Computed values

ScCoF6 (R-3) by DFT (PBEsol) → average volume per atom 14 Å³ per atom
ThAgSn2 (I4/mmm), (112) facet by r2SCAN meta-GGA → WF 3.9 eV
Fe4Pt (I4/m) by r2SCAN meta-GGA → bare plasma frequency ωpl 5.82 eV, vF,rms 5.55 ×10⁵ m/s, product of electrical resistivity ρ and carrier mean free path λ 10.2 ×10⁻¹⁶ Ω m², minimum plasma energy ħω_p 5.45 eV, highest plasma frequency ωp in any direction 5.99 eV, figure of merit ρλ along the optimal transport axis 10.1 ×10⁻¹⁶ Ω m²
ScS2 (C2/m) by WC → average volume per atom 19 Å³ per atom
Nb4GeC3 (P63/mmc) by r2SCAN meta-GGA → second-order elastic constant C11 417 GPa, second-order elastic constant C12 156 GPa, second-order elastic constant C13 172 GPa, second-order elastic constant C33 321 GPa, second-order elastic constant C44 165 GPa
Sc6IrBi2 (P-62m) by r2SCAN meta-GGA → total spin moment M_spin with spin–orbit coupling (SOC) 3.00 μB per formula unit
PdRuF6 (R-3) by r2SCAN meta-GGA → calculated minimum direct energy gap 0.59 eV
Cs2MoBr6 (Fm-3m), In_Mo, 1/4 substitution by optPBE-vdW (remark: doubtful: it includes the strain energy of another functional's geometry) → ΔE_sub -0.6 eV
C6H8ClNO2 (P-1) by r2SCAN+rVV10 → dNN(H–O) 0.98 angstrom, dNN(H–N) 1.03 angstrom, dNN(C–H) 1.08 angstrom, dNN(C–N) 1.33 angstrom, dNN(C–O) 1.34 angstrom, dNN(H–Cl) 1.98 angstrom
GaVO4 (C2/m), (20-1) facet, terminated by O over V and O, from the bulk band edges by r2SCAN meta-GGA → surface ionization potential 6.8 eV
Mg3Ir (P63cm), 193Ir Mössbauer spectroscopy by r2SCAN meta-GGA → δIS (Ir, rel. to Ir metal) 1.14 mm/s
chalcopyrite CuGaTe2 (I-42d), Ni on Cu's site by r2SCAN+rVV10 with HSE06 band edges → ZPL position for hole capture by a center of charge -1 0.80 eV, Franck–Condon shift for hole capture at charge -1 0.10 eV, average phonon energy for hole capture in charge state -1 15 meV, lower bound on the Huang–Rhys factor S for hole capture in charge state -1 6.6, classical activation barrier to radiationless hole capture at a centre of charge -1 1.22 eV, emission maximum assuming radiative hole capture by a center of charge -1 0.70 eV
TiMo2Te6 (C2/m) by r2SCAN+rVV10 → enthalpy of formation -0.4 eV atom⁻¹
IrTl2PO8 (Cmmm) by SCAN+rVV10 → DOS near EF (about ±0.4 eV) 0.176 states/eV per atom, degree of spin polarisation around EF 25.02 %, highest spin moment of any atom 0.757 Bohr magnetons
TlLaSe2 (R-3m) by r2SCAN meta-GGA → lattice thermal conductivity along the a axis at 300 K from the Boltzmann transport equation with r2SCAN 1.26 W/mK, κL along b at 300 K (r2SCAN, phonon BTE) 1.26 W/mK, lattice thermal conductivity along [001] at 300 K obtained by solving the BTE with r2SCAN force constants 0.77 W/mK, cutoff MFP giving half of the total lattice thermal conductivity at 300 K by the BTE with the r2SCAN meta-GGA 4.6 nm, directionally averaged lattice thermal conductivity κl at 300 K for a monoisotopic composition (Peierls–Boltzmann equation, r2SCAN) 1.11 W/mK, 4-phonon to total scattering rate ratio for heat-carrying modes (phonon BTE, r2SCAN, 300 K) 23.2 %
La4MgTe7 (Cm) by HSE06 hybrid DFT → calculated minimum direct energy gap 1.27 eV, calculated fundamental gap including spin–orbit effects 0.68 eV, calculated smallest same-k valence-to-conduction gap with SOC 1.17 eV
LuAlO3 (Pnma), temperature: 300, mass of: Lu, mass: 88.9 by Boltzmann equation in r2SCAN, with Lu's mass set to 88.9 → share of κ_lat due to interband phonon tunnelling at 300 K (r2SCAN, Boltzmann equation, mass substitution on one element) 4.73 %, four-phonon contribution to the total scattering rate of heat-carrying phonons at 300 K with one element's mass modified (BTE, r2SCAN) 3.9 %, mean free path above which phonons carry half of the heat at 300 K (Boltzmann transport equation, r²SCAN, altered mass for one element) 74.3 nm, κph,a (300 K, r2SCAN BTE, modified mass for one atomic species) 10.74 W/mK, phonon thermal conductivity along the b axis at T = 300 K from r²SCAN Boltzmann transport calculations with the mass of one atomic species modified 12.22 W/mK, c-axis lattice thermal conductivity at 300 K from the Boltzmann transport equation in r2SCAN with the atomic mass of one element altered 11.95 W/mK
BaZrTeO6 (P-31c), at 600 K by r2SCAN meta-GGA → median mean free path Λ of thermal energy carriers 7.8 nm, median vg (heat carriers) 2.5 km/s, median lifetime of heat-carrying phonons 3.6 ps
ZnBr2 (I41/acd), Nd on Zn's site, in the growth that favours it most by r2SCAN+rVV10 with HSE06 band edges → defect formation energy with EF halfway between the VBM and CBM 1.20 eV
Ga3BP4 (P-4m2), biaxially strained by +1.5% in the (001) plane by DFT (PBEsol) → average volume per atom 18 Å³ per atom
TlCl (Cmcm) by r2SCAN + spin-orbit coupling → VB spin splitting 0.00 meV, valence-band spin-splitting coefficient α 0.00 eV Å, CB spin splitting 0.00 meV, linear spin-splitting coefficient of the conduction band 0.00 eV Å
Ta3Nb3Ir2 (Pmm2) by r2SCAN meta-GGA → average volume per atom 17 Å³ per atom
CuIn (P6/mmm) by SOGGA → lowest zone-centre optic mode frequency (negative when imaginary) 55.08 cm-1
YPSe4 (P21/c) by r2SCAN+rVV10 shifted to the HSE06 gap → calculated absorption onset energy minus bandgap 0.42 eV, photon energy hν at the 10 per micron onset of direct absorption 3.18 eV, direct contribution to the absorption coefficient at 589 nm 0.096 per μm, theoretical maximum power conversion efficiency of a 0.5 μm thick solar cell from direct absorption 12.4 %